formula, space group, theory, calculated Eg [eV]
Al2Si2O7, "Fdd2, #43", DFT-r2SCAN, 5.89
OsLu2Ba3O9, "P-3m1, #164", DFT-HSE06, 0.91
Zn2Cu5Mg, "P4/mmm, #123", DFT-r2SCAN, 0.00
SnTi3Pb2SrBa5O18, "P1, #1", G0W0 with spin-orbit coupling, 2.33